First-principles data

compound	symmetry	case	observed	theory	remark	surface electron affinity [eV]
AgTi2(PO4)3	R-3c	(10-14) surface, ending in O over TiO, from the bulk band edges	-	r2SCAN	-	4.45
AgZn2InTe4	No. 121	(110) face, outermost layer AgInTe2, subsurface Zn2Te2, from the bulk band edges	-	r2SCAN+rVV10	-	4.11
open-framework Si (Si24)	No. 63	(010) face, outermost layer half a layer of Si, subsurface Si, from the bulk band edges	Si (diamond, Fd-3m): surface electron affinity = 4.05 eV (300 K)	r2SCAN	-	3.92
NbSbF10	No. 2	(001) face, outermost layer F, subsurface F and F, from the bulk band edges	-	r2SCAN+rVV10	-	5.23
Ga2TeSe4	No. 87	(101) face, outermost layer Se, subsurface Ga, from the bulk band edges	-	r2SCAN+rVV10	-	4.06
K2BC3N3	Fdd2	(010) surface, 10.0 Å film	-	r2SCAN	-	1.23
PbCrO(BO3)	No. 62	(100) face, outermost layer O (out of 3 O), subsurface B, 2 O (out of 3 O) and O, from the bulk band edges	-	r2SCAN+U	-	3.73
Sn5S6	No. 12	(010) face, 11.2 Å thick	-	r2SCAN+D3(BJ)	-	4.36
CuCoO3	No. 148	(0001) face, outermost layer Cu, subsurface 3 O, from the bulk band edges	-	r2SCAN+U	-	5.20
SrZnAsF	No. 129	(101) face, outermost layer As, subsurface ZnF, from the bulk band edges	-	r2SCAN	-	3.40
K4CdCl6	R-3c	(10-11) surface, ending in Cl over half a plane of K and K, from the bulk band edges	-	HSE06	-	1.27
Co2(OH)3Cl	No. 12	(31-1) face, outermost layer Co2O4H4, subsurface OHCl, from the bulk band edges	-	HSE06	-	1.75
CsReO4	No. 62	(101) face, outermost layer O, subsurface O, Re, O, ReO2, 2 O and Cs, from the bulk band edges	-	HSE06	-	3.65
UH12C8O6	No. 2	(011) face, outermost layer H, subsurface C and 2 H, from the bulk band edges	-	HSE06	-	3.76
Cd2GeSiAs4	No. 82	(001) face, outermost layer half a layer of As, subsurface CdSi, from the bulk band edges	-	HSE06	-	4.43
Al5P3AsSb	No. 160	(11-20) face, 8.0 Å thick	-	PBEsol	-	4.41
MgSb4Te7	No. 164	(0001) face, outermost layer Te, subsurface Sb, Te and Sb, from the bulk band edges	-	r2SCAN+rVV10	-	4.21
Tb3Cu3Sb4	No. 220	(211) face, outermost layer Sb, subsurface Tb, from the bulk band edges	-	r2SCAN	4f levels left out	3.79
Pb6STe5	P-3m1	(10-10) surface, 7.8 Å film	-	PBEsol	-	4.21
A-site-ordered perovskite CaCu3Mn4O12	-	(100) face, outermost layer 2 O, subsurface 2 O and 4 Mn, from the bulk band edges	-	HSE06	-	6.26
Sr2RhF7	No. 14	(10-2) face, outermost layer F, subsurface 2 F, F and F, from the bulk band edges	-	HSE06	-	3.54
MgAlO(PO4)	No. 14	(010) face, outermost layer O, subsurface O and AlO, from the bulk band edges	-	r2SCAN	-	2.63
AgCuHgSiS4	I-4	(001) surface, ending in Ag (out of AgCu) over 2 S, from the bulk band edges	-	r2SCAN	-	4.29